Simulation summary

At the DFT-r2SCAN level, Ba₄PtS₃ (barium platinum sulfide) (space group Pm-3m) shows a theoretical band gap of 2.28 eV.

At the DFT-PBEsol level, Na₃LiBr₄ (sodium lithium bromide) (space group Pm-3m) shows an average volume per atom of 24.7 A^3/atom.